Simulation summary

According to r2SCAN, Hg3Ge3Si5O17 (P1) has a cell volume per atom of 16.3 Å³/atom.